{"compound": "Au2Ga2Se3Te", "space_group": "C2", "method": "DFT (PBEsol)", "volume of the conventional unit cell [Å³]": 401.6, "number of formula units Z": 2, "volume per atom [Å³]": 25.10}
{"compound": "Ga3InSe2Te2", "space_group": "P3m1", "method": "SevenNet-0+D3(BJ) (machine-learned potential)", "volume of the conventional unit cell [Å³]": 226.2, "number of atoms in the cell": 8, "volume per atom [Å³]": 28.28}
{"compound": "GeSi", "space_group": "Cm", "method": "DFT (PBE)", "volume of the conventional unit cell (24 atoms) [Å³]": 537.3, "volume per atom [Å³]": 22.39}
{"compound": "HfSe5Te3W3", "space_group": "P3m1", "method": "rVV10", "volume of the conventional unit cell [Å³]": 290.9, "number of formula units Z": 1}
{"compound": "IrMnPtTi", "space_group": "Pmmm", "method": "DFT (r2SCAN)", "remark": "doubtful", "volume of the conventional unit cell [Å³]": 58.60, "number of atoms in the cell": 4, "volume per atom [Å³]": 14.65}
{"compound": "AgF2Na", "space_group": "P63/mmc", "method": "r²SCAN+U", "volume of the conventional unit cell (Z = 2) [Å³]": 119.7}
{"compound": "Ag3Ba2Mg5", "space_group": "Ibam", "method": "DFT (r2SCAN)", "volume of the conventional unit cell (Z = 4) [Å³]": 1124, "volume per atom [Å³]": 28.09}
{"compound": "Zn2HgSe2Te", "space_group": "Cm", "method": "DFT (PBEsol)", "volume of the conventional unit cell [Å³]": 313.4, "number of atoms in the cell": 12}
{"compound": "C4Si3Zr", "space_group": "P3m1", "method": "DFT (PBE)", "volume of the conventional unit cell [Å³]": 95.37, "number of formula units Z": 1}
{"compound": "alpha-quartz SiO2", "space_group": "P3121", "method": "DFT-LDA", "volume of the conventional unit cell (9 atoms) [Å³]": 109.8, "volume per atom [Å³]": 12.20}
{"compound": "CoI6", "space_group": "P42/n", "method": "r²SCAN+U", "volume of the conventional unit cell [Å³]": 821.8, "number of formula units Z": 2, "volume per atom [Å³]": 58.70}
{"compound": "Ag2AuF8", "space_group": "C2/m", "method": "DFT (r2SCAN)", "volume of the conventional unit cell [Å³]": 319.4, "number of atoms in the cell": 22, "volume per atom [Å³]": 14.52}
{"compound": "InSc7Se16Sn4", "space_group": "R3m", "method": "r²SCAN+rVV10", "volume of the conventional unit cell (hexagonal axes, Z = 3) [Å³]": 2128}
{"compound": "NaNi2O6Te", "space_group": "C2221", "method": "r²SCAN+U", "volume of the conventional unit cell [Å³]": 521.6, "number of formula units Z": 4, "volume per atom [Å³]": 13.04}
{"compound": "AsBrLi2Rb2", "space_group": "R3m", "method": "DFT-LDA", "volume of the conventional unit cell (hexagonal axes) [Å³]": 609.4, "number of atoms in the cell": 18}
{"compound": "Ag", "space_group": "R-3m", "method": "r²SCAN+rVV10", "volume of the conventional unit cell (hexagonal axes) [Å³]": 152.5, "number of atoms in the cell": 9}
{"compound": "Ga6MgTi", "space_group": "P4/mmm", "method": "optB86b-vdW", "volume of the conventional unit cell (Z = 1) [Å³]": 132.3, "volume per atom [Å³]": 16.53}
{"compound": "Nd2Zr2O7", "space_group": "Fd-3m", "method": "rev-vdW-DF2", "volume of the conventional unit cell [Å³]": 1228, "number of formula units Z": 8}
{"compound": "corundum-type titanium(III) oxide", "method": "hybrid DFT (HSE06)", "volume of the conventional unit cell (hexagonal axes) [Å³]": 315.9, "number of atoms in the cell": 30}
{"compound": "AsClSr2", "space_group": "R-3m", "method": "HSE12", "volume of the conventional unit cell (hexagonal axes, Z = 3) [Å³]": 377.5}
{"compound": "Al3MnSi2Y3", "space_group": "P-62m", "method": "SevenNet-0 (machine-learned potential)", "volume of the conventional unit cell (Z = 1) [Å³]": 172.9}
{"compound": "CaSn2Te3", "space_group": "P-3m1", "method": "r²SCAN+SOC", "volume of the conventional unit cell (6 atoms) [Å³]": 196.9}
{"compound": "AlB2N3", "space_group": "P63/mcm", "method": "DFT-LDA", "volume of the conventional unit cell (Z = 2) [Å³]": 127.7}
{"compound": "BaRe2O8", "space_group": "I-4m2", "method": "DFT (r2SCAN)", "volume of the conventional unit cell [Å³]": 457.6, "number of formula units Z": 2, "volume per atom [Å³]": 20.80}